Simulation summary

Calculations on orthorhombic FeTiRuO6 in #65 with r2SCAN+U yield a unit-cell volume of 378.4 Å³, a number of formula units Z of 4 and a volume per atom of 10.51 Å³. With DFT (r2SCAN), we obtain for cubic FeRuAl2 in #225 a unit-cell volume of 206.1 Å³, a number of formula units Z of 4 and a volume per atom of 12.88 Å³. Calculations on tetragonal ordered Cs0.25K0.75I0.5Br0.5 in #139 with DFT (PBE) yield a unit-cell volume (16 atoms) of 747.0 Å³. With r2SCAN+D3(BJ), we obtain for monoclinic ZrI4 in #13 a unit-cell volume (Z = 2) of 413.6 Å³.